We ran HSE06 on Ag3Ir5S9 (space group P31m) and found that its magnetic moment per atom is 0.00 μB per atom.

We ran r2SCAN on Y8IrAg2 (space group C2/m) and found that its elastic tensor component C11 is 90.5 GPa, its elastic tensor component C12 is 37.2 GPa, its elastic tensor component C13 is 47.1 GPa, its elastic tensor component C22 is 95.8 GPa, its elastic tensor component C23 is 39.1 GPa and its elastic tensor component C33 is 91.7 GPa.